Computed values

Task: estimate the PBEsol result for Mg3YPd4 (space group P4/mmm) (remark: without LO-TO splitting).
Answer: highest zone-center phonon frequency 305 cm⁻¹

Task: estimate the G0W0 with spin-orbit coupling result for Na2CdTe2 (space group Ibam).
Answer: theoretical band gap 2.6 eV

Task: estimate the PBEsol result for Rh5Ni (space group P4/mmm) (uniaxial strain ∥ [001]: +2%).
Answer: lowest optical phonon at the zone centre (negative if imaginary) 95.43 cm⁻¹

Q: What does r²SCAN+rVV10 give for Y4SbTe2Se (space group P2/m)?
A: The elastic constant (C11) is 119 GPa, the elastic constant (C12) is 37.4 GPa, the elastic constant (C13) is 53.6 GPa, the elastic constant (C22) is 118 GPa, the elastic constant (C23) is 55.0 GPa and the elastic constant (C33) is 100 GPa.